| Compound | Symmetry | Case | Method | Remark | Result |
|---|---|---|---|---|---|
| tetragonal AgInS4Zn2 | I-42m | zinc antisite on the indium site, at the allowed chemical potentials that minimize its formation energy | r2SCAN with HSE06 band edges | further charges may be stable | defect formation energy ΔHD,q (q = +1, EF = EV) 1.04 eV; defect formation energy ΔHD,q (q = -1, EF = EV) 1.35 eV |
| gamma-tungstia | - | chlorine substituting for oxygen, Wyckoff position 4e (0.22, 0.04, 0.51), at the chemical potential limit most favorable to the defect | r2SCAN with HSE06 band edges | further charges may be stable | defect formation energy ΔHD,q (q = +1, EF = EV) -1.51 eV |
| GaAl3N4 | Cm | Ho on Ga's site, in the growth that favours it most | r2SCAN with HSE06 band edges | - | defect formation energy ΔHD,q (q = +1, EF = EV) 1.64 eV; defect formation energy ΔHD,q (q = 0, EF = EV) 2.01 eV |
| orthorhombic LiCl·H2O | Cmcm | oxygen vacancy, at the allowed chemical potentials that minimize its formation energy | r2SCAN with HSE06 band edges | further charges may be stable | defect formation energy ΔHD,q (q = +2, EF = EV) -2.16 eV; defect formation energy ΔHD,q (q = 0, EF = EV) 1.82 eV |
| monoclinic NOS2Y3 | C2/m | europium substituting for yttrium, most favourable growth environment for this defect, position 4i, (x, y, z) = (0.2, 0, 0.67) | r2SCAN with HSE06 band edges | - | defect formation energy ΔHD,q (q = +2, EF = EV) 1.85 eV; defect formation energy ΔHD,q (q = +1, EF = EV) 1.44 eV; defect formation energy ΔHD,q (q = 0, EF = EV) 1.23 eV; defect formation energy ΔHD,q (q = -1, EF = EV) 3.18 eV |
| orthorhombic AlGaSe5Sr2 | Cmc2_1 | aluminum antisite on the gallium site, at the allowed chemical potentials that minimize its formation energy | r2SCAN+rVV10 with HSE06 band edges | - | defect formation energy ΔHD,q (q = +2, EF = EV) 0.74 eV; defect formation energy ΔHD,q (q = +1, EF = EV) -0.10 eV; defect formation energy ΔHD,q (q = 0, EF = EV) 0.02 eV |
| beta-ruthenium tetraphosphide | - | sulfur substituting for phosphorus, most favourable growth environment for this defect, position 2i, (x, y, z) = (0.27, 0.43, 0.45) | r2SCAN with HSE06 band edges | further charges may be stable | defect formation energy ΔHD,q (q = +1, EF = EV) -0.32 eV; defect formation energy ΔHD,q (q = 0, EF = EV) 1.59 eV |
| Heusler Ru2TiSn | Fm-3m | Ga on Sn's site, in the growth that favours it most | r2SCAN with HSE06 band edges | Its formation energy is below zero at every Fermi level, so either the crystal takes up this defect in bulk, or a competing phase that would limit it isn't listed | defect formation energy ΔHD,q (q = 0, EF = EV) -0.54 eV; defect formation energy ΔHD,q (q = -1, EF = EV) -0.54 eV |
| tetragonal AsBaFZn | P4/nmm | arsenic vacancy, at the allowed chemical potentials that minimize its formation energy | r2SCAN with HSE06 band edges | - | defect formation energy ΔHD,q (q = +3, EF = EV) 0.90 eV; defect formation energy ΔHD,q (q = +2, EF = EV) 1.12 eV; defect formation energy ΔHD,q (q = +1, EF = EV) 0.85 eV; defect formation energy ΔHD,q (q = 0, EF = EV) 1.82 eV; defect formation energy ΔHD,q (q = -1, EF = EV) 2.98 eV |
| orthorhombic dicalcium plumbide | Pnma | nitrogen substituting for lead, at the allowed chemical potentials that minimize its formation energy | r2SCAN with HSE06 band edges | - | defect formation energy ΔHD,q (q = +1, EF = EV) 1.63 eV |
| tetragonal Ag2AlBSe4 | I-4 | selenium vacancy, at the allowed chemical potentials that minimize its formation energy | r2SCAN with HSE06 band edges | - | defect formation energy ΔHD,q (q = +2, EF = EV) 1.04 eV; defect formation energy ΔHD,q (q = +1, EF = EV) 2.34 eV; defect formation energy ΔHD,q (q = 0, EF = EV) 2.38 eV; defect formation energy ΔHD,q (q = -1, EF = EV) 4.08 eV; defect formation energy ΔHD,q (q = -2, EF = EV) 6.35 eV; defect formation energy ΔHD,q (q = -3, EF = EV) 9.40 eV |
| β-AsLiSe2 | - | interstitial hydrogen atom, at the allowed chemical potentials that minimize its formation energy | r2SCAN with HSE06 band edges | - | defect formation energy ΔHD,q (q = +1, EF = EV) 0.40 eV; defect formation energy ΔHD,q (q = 0, EF = EV) 1.60 eV; defect formation energy ΔHD,q (q = -1, EF = EV) 2.23 eV |
| zinc-blende GeSi | F-43m | interstitial arsenic atom, at the allowed chemical potentials that minimize its formation energy | r2SCAN with HSE06 band edges | - | defect formation energy ΔHD,q (q = 0, EF = EV) 4.14 eV; defect formation energy ΔHD,q (q = -1, EF = EV) 4.77 eV; defect formation energy ΔHD,q (q = -2, EF = EV) 6.47 eV; defect formation energy ΔHD,q (q = -3, EF = EV) 7.70 eV |
| Ag3TaS4 | P-43m | interstitial Ag, in the growth that favours it most | r2SCAN+rVV10 with HSE06 band edges | further charges may be stable | defect formation energy ΔHD,q (q = +1, EF = EV) -0.20 eV; defect formation energy ΔHD,q (q = 0, EF = EV) 1.63 eV |
| tetragonal AgGaMg2S4 | I-42m | magnesium antisite on the silver site, at the allowed chemical potentials that minimize its formation energy | r2SCAN with HSE06 band edges | further charges may be stable | defect formation energy ΔHD,q (q = +1, EF = EV) -1.40 eV; defect formation energy ΔHD,q (q = -1, EF = EV) 5.38 eV |
| Mg2HgZnS4 | I-42m | Li on Hg's site, in the growth that favours it most | r2SCAN with HSE06 band edges | further charges may be stable | defect formation energy ΔHD,q (q = +1, EF = EV) 1.15 eV; defect formation energy ΔHD,q (q = 0, EF = EV) 1.12 eV; defect formation energy ΔHD,q (q = -1, EF = EV) 1.75 eV |
| triclinic As2PtSi3 | P1 | oxygen substituting for arsenic, 1a position (0.94, 0.56, 0.59), optimal growth conditions for forming this defect | r2SCAN with HSE06 band edges | - | defect formation energy ΔHD,q (q = +1, EF = EV) 2.25 eV; defect formation energy ΔHD,q (q = 0, EF = EV) 2.50 eV; defect formation energy ΔHD,q (q = -1, EF = EV) 3.21 eV |
| monoclinic Ag2GeHgS2Te2 | C2 | fluorine substituting for sulfur, at the allowed chemical potentials that minimize its formation energy | r2SCAN+rVV10 with HSE06 band edges | - | defect formation energy ΔHD,q (q = +1, EF = EV) 0.37 eV; defect formation energy ΔHD,q (q = 0, EF = EV) 1.23 eV; defect formation energy ΔHD,q (q = -1, EF = EV) 2.10 eV |
| YIn3S6 | P21/m | In vacancy, site 2e at 0.6 0.25 0.17, in the growth that favours it most | r2SCAN with HSE06 band edges | further charges may be stable | defect formation energy ΔHD,q (q = +1, EF = EV) 0.61 eV; defect formation energy ΔHD,q (q = 0, EF = EV) 2.37 eV; defect formation energy ΔHD,q (q = -1, EF = EV) 2.68 eV; defect formation energy ΔHD,q (q = -3, EF = EV) 4.62 eV |
| monoclinic BiO9Ta3 | P2_1/m | oxygen vacancy, Wyckoff position 2e (0.09, 0.25, 0.98), at the chemical potential limit most favorable to the defect | r2SCAN with HSE06 band edges | further charges may be stable; By its imaginary polar vibration the perfect crystal would distort at 0 K, and these numbers are for the undistorted form | defect formation energy ΔHD,q (q = +2, EF = EV) -4.42 eV |
| monoclinic PRuS | P2_1/c | oxygen substituting for sulfur, at the allowed chemical potentials that minimize its formation energy | r2SCAN with HSE06 band edges | further charges may be stable | defect formation energy ΔHD,q (q = 0, EF = EV) 1.84 eV; defect formation energy ΔHD,q (q = -1, EF = EV) 2.76 eV; defect formation energy ΔHD,q (q = -2, EF = EV) 3.99 eV |
| Ga8SbAs7 | F-43m | O on Sb's site, in the growth that favours it most | r2SCAN with HSE06 band edges | - | defect formation energy ΔHD,q (q = +1, EF = EV) 1.38 eV; defect formation energy ΔHD,q (q = -1, EF = EV) 2.66 eV |
| alpha-Al2O3 | R-3c | F on O's site, in the growth that favours it most | r2SCAN with HSE06 band edges | further charges may be stable | defect formation energy ΔHD,q (q = +1, EF = EV) -3.90 eV; defect formation energy ΔHD,q (q = -1, EF = EV) 11.46 eV |
| 9R-barium metasilicate | - | arsenic substituting for silicon, 3b site (0, 0, 0.5), under growth conditions most favorable to the defect | r2SCAN with HSE06 band edges | further charges may be stable | defect formation energy ΔHD,q (q = +1, EF = EV) -1.67 eV |
| monoclinic AlGePSr2 | P2_1/m | interstitial hydrogen atom, at the allowed chemical potentials that minimize its formation energy | r2SCAN+rVV10 with HSE06 band edges | - | defect formation energy ΔHD,q (q = +1, EF = EV) 0.54 eV; defect formation energy ΔHD,q (q = -1, EF = EV) 1.06 eV |
| tetragonal Al7FO16Sr6 | I-42d | interstitial fluorine, at the allowed chemical potentials that minimize its formation energy | r2SCAN with HSE06 band edges | further charges may be stable | defect formation energy ΔHD,q (q = 0, EF = EV) 1.48 eV; defect formation energy ΔHD,q (q = -1, EF = EV) 3.21 eV |
| CaAcAgTe3 | P21/m | F on Te's site, site 2e at 0.57 0.25 0.34, in the growth that favours it most | r2SCAN+rVV10 with HSE06 band edges | - | defect formation energy ΔHD,q (q = +1, EF = EV) 1.10 eV; defect formation energy ΔHD,q (q = 0, EF = EV) 2.55 eV |
| NaDySe2 | R-3m | Na vacancy, in the growth that favours it most | r2SCAN+rVV10 with HSE06 band edges | further charges may be stable | defect formation energy ΔHD,q (q = +1, EF = EV) 1.78 eV; defect formation energy ΔHD,q (q = 0, EF = EV) 1.48 eV; defect formation energy ΔHD,q (q = -1, EF = EV) 1.53 eV |
| rhombohedral CsH2PtRb | R3m | hydrogen vacancy, 3a position (0, 0, 0.83), optimal growth conditions for forming this defect | r2SCAN+rVV10 with HSE06 band edges | - | defect formation energy ΔHD,q (q = +1, EF = EV) -0.40 eV; defect formation energy ΔHD,q (q = 0, EF = EV) 0.83 eV; defect formation energy ΔHD,q (q = -1, EF = EV) 3.80 eV |
| Ca2GeO4 | Pnma | O vacancy, site 8d at 0.16 0.54 0.28, in the growth that favours it most | r2SCAN with HSE06 band edges | further charges may be stable | defect formation energy ΔHD,q (q = +2, EF = EV) -4.14 eV; defect formation energy ΔHD,q (q = +1, EF = EV) -1.46 eV; defect formation energy ΔHD,q (q = 0, EF = EV) 0.99 eV |
| orthorhombic Cd2S3Zn | Imm2 | zinc vacancy, at the allowed chemical potentials that minimize its formation energy | r2SCAN with HSE06 band edges | further charges may be stable | defect formation energy ΔHD,q (q = +4, EF = EV) 1.42 eV; defect formation energy ΔHD,q (q = +3, EF = EV) 1.38 eV; defect formation energy ΔHD,q (q = +2, EF = EV) 1.22 eV; defect formation energy ΔHD,q (q = +1, EF = EV) 2.28 eV; defect formation energy ΔHD,q (q = 0, EF = EV) 2.61 eV; defect formation energy ΔHD,q (q = -1, EF = EV) 3.22 eV |
| W2SeS3 | Pm | Nb on W's site, site 1a at 0 0 0, in the growth that favours it most | r2SCAN+rVV10 with HSE06 band edges | - | defect formation energy ΔHD,q (q = 0, EF = EV) 0.32 eV; defect formation energy ΔHD,q (q = -1, EF = EV) 0.41 eV |